Calculated properties

Task: estimate the r²SCAN result for SrMg2TeO6 (space group R-3) (at p = 5 GPa).
Answer: lowest ω_opt(Γ) (< 0 if imaginary) 103.2 cm⁻¹, mean high-frequency relative permittivity 3.177, direction-averaged n(0) 1.782 and signed birefringence (n_ε − n_ω) 0.043

Task: estimate the PET-OMat-S (machine-learned potential) result for Mn2IrNi3Ga2 (space group P-4m2).
Answer: lowest ω_opt(Γ) (< 0 if imaginary) 117.1 cm⁻¹

Q: What does MACE-MPA-0 (machine-learned potential) give for MgGa2HfO6 (space group R3)?
A: The lowest ω_opt(Γ) (< 0 if imaginary) is 119.6 cm⁻¹.

Q: What does r²SCAN give for Na3ScP2O8 (space group C2/m)?
A: The lowest ω_opt(Γ) (< 0 if imaginary) is 63.30 cm⁻¹, the mean high-frequency relative permittivity is 2.709 and the direction-averaged n(0) is 1.646.

Task: estimate the SevenNet-0 (machine-learned potential) result for Na2BiInS4 (space group P2/m).
Answer: lowest ω_opt(Γ) (< 0 if imaginary) 55.85 cm⁻¹

Task: estimate the GGA-PBEsol result for Cu5Ge (space group R32) (+2.4% biaxial strain parallel to (0001)).
Answer: lowest ω_opt(Γ) (< 0 if imaginary) 109.8 cm⁻¹

Q: What does GGA-PBEsol give for zinc silicon nitride (ZnSiN2) (space group R3m)?
A: The lowest ω_opt(Γ) (< 0 if imaginary) is 163.5 cm⁻¹.

Task: estimate the HSE result for Ba2LuPO6 (space group Fm-3m) (+1.6% biaxial strain parallel to (001)).
Answer: lowest ω_opt(Γ) (< 0 if imaginary) 130.6 cm⁻¹

Q: What does GGA-PBEsol give for sodium stannate (Na2SnO3) (space group C2/c)?
A: The lowest ω_opt(Γ) (< 0 if imaginary) is 108.2 cm⁻¹, the mean high-frequency relative permittivity is 3.134 and the direction-averaged n(0) is 1.770.

Q: What does MACE-MPA-0 (machine-learned potential) give for CoNiAg (space group I4mm)?
A: The lowest ω_opt(Γ) (< 0 if imaginary) is 101.0 cm⁻¹.

Q: What does GGA-PBEsol give for CaHfPt2Al (space group I-4m2)?
A: The lowest ω_opt(Γ) (< 0 if imaginary) is 92.77 cm⁻¹, the basal-plane ρ_e-ph at 300 K is 37.87 micro-ohm cm, the ρ_c (phonon-limited, 300 K) is 47.12 micro-ohm cm, the electron-phonon coupling parameter is 0.479 and the electronic mean free path ℓ at 300 K is 3.849 nm.

Q: What does GGA-PBEsol give for Ti2MoRu (space group P4/mmm)?
A: The lowest ω_opt(Γ) (< 0 if imaginary) is 146.4 cm⁻¹.

Q: What does MACE-MPA-0 (machine-learned potential) give for IrPtAl2 (space group Pmmm)?
A: The lowest ω_opt(Γ) (< 0 if imaginary) is 69.46 cm⁻¹.

Q: What does MACE-MPA-0 (machine-learned potential) give for BaSiS3 (space group C2/m)?
A: The lowest ω_opt(Γ) (< 0 if imaginary) is 48.02 cm⁻¹.

Q: What does MACE-MPA-0 (machine-learned potential) give for La4Ir3Ge (space group Pmm2)?
A: The lowest ω_opt(Γ) (< 0 if imaginary) is 36.28 cm⁻¹.

Task: estimate the r²SCAN result for MgSc3Pt2 (space group P4/mmm).
Answer: lowest ω_opt(Γ) (< 0 if imaginary) 65.04 cm⁻¹

Task: estimate the SevenNet-0 (machine-learned potential) result for monocalcium aluminate (CaAl2O4) (space group P2_1/m) (-0.8% biaxial strain parallel to (001)).
Answer: lowest ω_opt(Γ) (< 0 if imaginary) 131.7 cm⁻¹

Q: What does PET-MAD-S 1.6+D3(BJ) (machine-learned potential) give for KNaLiVTe4 (space group I-4)?
A: The lowest ω_opt(Γ) (< 0 if imaginary) is 35.51 cm⁻¹.

Q: What does rVV10 give for TiTeSe2S2 (space group P-1)?
A: The lowest ω_opt(Γ) (< 0 if imaginary) is -83.68 cm⁻¹.

Q: What does r²SCAN give for vacancy-ordered double perovskite cesium hafnium bromide (space group Fm-3m) (same cell size and shape as Cs2HfCl6)?
A: The lowest ω_opt(Γ) (< 0 if imaginary) is 45.41 cm⁻¹.

Task: estimate the r²SCAN result for ordered ScTa0.5Nb0.5Ge (space group P-4m2).
Answer: lowest ω_opt(Γ) (< 0 if imaginary) 125.6 cm⁻¹

Task: estimate the r²SCAN result for ScCo3Al2 (space group P4/mmm).
Answer: lowest ω_opt(Γ) (< 0 if imaginary) 152.5 cm⁻¹

Task: estimate the HSE result for MnFeCoSn (space group Pmmm) (on the lattice of MnCoRuSn) (remark: doubtful).
Answer: lowest ω_opt(Γ) (< 0 if imaginary) 50.85 cm⁻¹

Q: What does PET-OMAD-S (machine-learned potential) give for Ta2W3 (space group P4/mmm)?
A: The lowest ω_opt(Γ) (< 0 if imaginary) is 43.27 cm⁻¹.